## Rb2AgRuBr6 in C2/m
r2SCAN+rVV10 results
Br 4p orbital occupancy per atom: 5.5
bromine 4p band centre (filled states only, valence band top at zero): -2.88 eV